* tetragonal VGeSb [P4/nmm, tetragonal]: r2SCAN meta-GGA Fermi-level DOS including spin-orbit effects 0.26 per eV per atom
* triclinic Rb2Ni(H2P2O7)2·2H2O [P-1, triclinic]: r2SCAN+U calculated direct gap Eg^dir 5.12 eV